crystal  symmetry  system  measured  method  remark  result
alpha-tungsten monocarbide  -  -  -  r²SCAN  -  DOS at E_F 0.14 per eV per atom
rhombohedral Ba6Ga5O  R-3c, No. 167  -  -  r²SCAN  -  ΔH_f -0.88 eV/atom
rhombohedral In2O6PbZr  R3, No. 146  -  -  SevenNet-l3i5+D3(BJ) (machine-learned potential)  -  average volume per atom 14.1 A^3/atom
monoclinic PSb3Sn2Zn2  C2, No. 5  -  -  r²SCAN + SOC  The undoped crystal's own electrons and holes change the coefficient by 10 μV/K or more up to 10¹⁹ per cm³ at 600 K and up to 10¹⁹ at 900 K, and the second set's often at heavier doping and lower temperature too. Those values, of which some even have their sign reversed, hang on the gap, and on giving electrons and holes the same relaxation time. r2SCAN usually makes a gap too narrow. HSE06 gives these bands a gap of 0.55 eV  intrinsic conductivity normalised by the relaxation time τ at 300 K 0.015 ×10¹⁸ per Ω m s; intrinsic conductivity normalised by the relaxation time τ at 600 K 0.37 ×10¹⁸ per Ω m s; intrinsic conductivity normalised by the relaxation time τ at 900 K 1.5 ×10¹⁸ per Ω m s
SrAg2Al2  P4/nmm  (110) surface, 8.8 Å film  -  GGA-PBEsol  -  surface energy per unit area 1.00 J/m²
rhombohedral B15BaK7O30Y2  R32, No. 155  F at the O position (F_O), Wyckoff position 18f (0.04, 0.15, 0.63), at the chemical potential limit most favorable to the defect  -  r²SCAN with HSE06 band edges  -  ΔE_f(q = +1) with the Fermi energy at the VBM -2.65 eV; ΔE_f(q = 0) with the Fermi energy at the VBM 2.42 eV; ΔE_f(q = -1) with the Fermi energy at the VBM 7.97 eV
beta-wolfram  -  isolated Si solute atom  -  r²SCAN  it replaces W  heat of solution with respect to the pure elemental solute 0.14 eV; volume change -4.6 Å³ per solute atom
alpha-cristobalite aluminium orthophosphate  -  -  -  r²SCAN  -  electron occupation of the 3p subshell per aluminum atom 0.7; centre of gravity of the occupied Al 3p states with respect to the top of the valence band -4.40 eV; electron occupation of the 3p subshell per phosphorus atom 1.1; centre of gravity of the occupied P 3p states with respect to the top of the valence band -5.22 eV; electron occupation of the 2p subshell per oxygen atom 5.1; centre of gravity of the occupied O 2p states with respect to the top of the valence band -2.72 eV
tetragonal CuGa3Sr  I4mm, No. 107  -  -  HSE06  -  lowest zone-centre optic mode frequency (negative when imaginary) 87.74 1/cm
orthorhombic GdIr4LuTi4  Cmmm, No. 65  -  -  HSE06  -  DOS near E_F (about ±0.4 eV) 0.592 states/eV per atom; spin polarization P close to the Fermi level 3.32 %; maximum site-projected spin moment 7.355 μ_B; ΔE_mix vs. I4/mmm GdTi2Ir2 and I4/mmm LuTi2Ir2 1.472 meV atom⁻¹
orthorhombic AuSi2Sr  Cmcm, No. 63  with the lattice vectors of SrPdSi2  -  HSE06  -  DOS near E_F (about ±0.2 eV) 0.296 states/eV per atom
tetragonal zinc monosulfide  P4_2/mnm, No. 136  -  ZnS (β, F-43m): band gap 3.54 eV (300 K)  DD-r²SCANH  -  computed minimum direct band gap 4.091 eV